Computed values

Conduction electrons in monoclinic ScTaO$_4$ [C2/c, #15] was studied in HSE06 with spin–orbit coupling, where its S (900 K, doping 1e+18 cm⁻³) equals -779 μV K⁻¹, its S (900 K, doping 1e+19 cm⁻³) equals -581 μV K⁻¹, its S (900 K, doping 1e+20 cm⁻³) equals -384 μV K⁻¹ and its S (900 K, doping 1e+21 cm⁻³) equals -196 μV K⁻¹. Conduction electrons in monoclinic La$_4$N$_2$Te$_2$S [C2/m, #12] was studied in HSE06 with spin–orbit coupling, where its S (900 K, doping 1e+18 cm⁻³) equals -614 μV K⁻¹, its S (900 K, doping 1e+19 cm⁻³) equals -449 μV K⁻¹, its S (900 K, doping 1e+20 cm⁻³) equals -253 μV K⁻¹ and its S (900 K, doping 1e+21 cm⁻³) equals -72 μV K⁻¹. Within r2SCAN with spin–orbit coupling, p-type transport in orthorhombic Y$_3$AlC$_3$ [Pmma, #51] (remark: The undoped crystal's own electrons and holes change the coefficient by 10 μV/K or more up to 10²¹ per cm³ at 300 K, up to 10²¹ at 600 K and up to 10²¹ at 900 K, and the second set's often at heavier doping and lower temperature too. Those values, of which some even have their sign reversed, hang on the overlap, and on giving electrons and holes the same relaxation time. r2SCAN can close a real gap. HSE06 gives these bands no gap) is found to have a S (900 K, doping 1e+18 cm⁻³) of -2 μV K⁻¹, a S (900 K, doping 1e+19 cm⁻³) of -2 μV K⁻¹ and a S (900 K, doping 1e+21 cm⁻³) of -8 μV K⁻¹. Electrons in In7GaO12 [C2/c] was studied in HSE06 with spin–orbit coupling, where its S (900 K, doping 1e+18 cm⁻³) equals -446 μV K⁻¹, its S (900 K, doping 1e+19 cm⁻³) equals -253 μV K⁻¹ and its S (900 K, doping 1e+20 cm⁻³) equals -94 μV K⁻¹. Within r2SCAN with spin–orbit coupling, holes in SmAsO4 [I41/a] is found to have a S (900 K, doping 1e+18 cm⁻³) of 887 μV K⁻¹, a S (900 K, doping 1e+19 cm⁻³) of 689 μV K⁻¹, a S (900 K, doping 1e+20 cm⁻³) of 490 μV K⁻¹ and a S (900 K, doping 1e+21 cm⁻³) of 294 μV K⁻¹. Within r2SCAN with spin–orbit coupling, electrons in Y2AgAuO4 [P-6m2] is found to have a S (900 K, doping 1e+18 cm⁻³) of -637 μV K⁻¹, a S (900 K, doping 1e+19 cm⁻³) of -439 μV K⁻¹, a S (900 K, doping 1e+20 cm⁻³) of -247 μV K⁻¹ and a S (900 K, doping 1e+21 cm⁻³) of -104 μV K⁻¹. Within r2SCAN with spin–orbit coupling, p-type transport in tetragonal HgBeSe$_2$ [I-42d, #122] is found to have a S (900 K, doping 1e+18 cm⁻³) of 684 μV K⁻¹, a S (900 K, doping 1e+19 cm⁻³) of 487 μV K⁻¹, a S (900 K, doping 1e+20 cm⁻³) of 295 μV K⁻¹ and a S (900 K, doping 1e+21 cm⁻³) of 136 μV K⁻¹. Within HSE06 with spin–orbit coupling, p-type transport in orthorhombic ordered Hg$_{0.5}$Zn$_{0.5}$Te [Pmn2$_1$, #31] is found to have a S (900 K, doping 1e+18 cm⁻³) of 467 μV K⁻¹, a S (900 K, doping 1e+19 cm⁻³) of 390 μV K⁻¹, a S (900 K, doping 1e+20 cm⁻³) of 209 μV K⁻¹ and a S (900 K, doping 1e+21 cm⁻³) of 72 μV K⁻¹. Electrons in NbIrSi [Pnma] was studied in r2SCAN with spin–orbit coupling (remark: The undoped crystal's own electrons and holes change the coefficient by 10 μV/K or more up to 10²¹ per cm³ at 300 K, up to 10²¹ at 600 K and up to 10²¹ at 900 K, and the second set's often at heavier doping and lower temperature too. Those values, of which some even have their sign reversed, hang on the overlap, and on giving electrons and holes the same relaxation time. HSE06 gives these bands no gap), where its S (900 K, doping 1e+18 cm⁻³) equals -4 μV K⁻¹, its S (900 K, doping 1e+19 cm⁻³) equals -4 μV K⁻¹, its S (900 K, doping 1e+20 cm⁻³) equals -5 μV K⁻¹ and its S (900 K, doping 1e+21 cm⁻³) equals -12 μV K⁻¹. Within r2SCAN with spin–orbit coupling, p-type transport in rhombohedral CuInS$_2$ [R3m, #160] (remark: The undoped crystal's own electrons and holes change the coefficient by 10 μV/K or more up to 10²⁰ per cm³ at 300 K, up to 10²⁰ at 600 K and up to 10²¹ at 900 K, and the second set's often at heavier doping and lower temperature too. Those values, of which some even have their sign reversed, hang on the overlap, and on giving electrons and holes the same relaxation time. r2SCAN can close a real gap. HSE06 gives these bands a gap of 0.02 eV) is found to have a S (900 K, doping 1e+18 cm⁻³) of -13 μV K⁻¹, a S (900 K, doping 1e+19 cm⁻³) of -11 μV K⁻¹, a S (900 K, doping 1e+20 cm⁻³) of 11 μV K⁻¹ and a S (900 K, doping 1e+21 cm⁻³) of 100 μV K⁻¹. Conduction electrons in monoclinic Ba$_2$GeSe$_2$S$_2$ [P2$_1$/m, #11] was studied in r2SCAN with spin–orbit coupling, where its S (900 K, doping 1e+18 cm⁻³) equals -638 μV K⁻¹, its S (900 K, doping 1e+19 cm⁻³) equals -440 μV K⁻¹, its S (900 K, doping 1e+20 cm⁻³) equals -250 μV K⁻¹ and its S (900 K, doping 1e+21 cm⁻³) equals -95 μV K⁻¹. Conduction electrons in chalcopyrite AgInTe$_2$ was studied in r2SCAN with spin–orbit coupling (remark: The undoped crystal's own electrons and holes change the coefficient by 10 μV/K or more up to 10¹⁸ per cm³ at 900 K, and the second set's often at heavier doping and lower temperature too. Those values hang on the gap, and on giving electrons and holes the same relaxation time. r2SCAN usually makes a gap too narrow. HSE06 gives these bands a gap of 0.79 eV), where its S (900 K, doping 1e+18 cm⁻³) equals -213 μV K⁻¹, its S (900 K, doping 1e+19 cm⁻³) equals -149 μV K⁻¹ and its S (900 K, doping 1e+20 cm⁻³) equals -88 μV K⁻¹.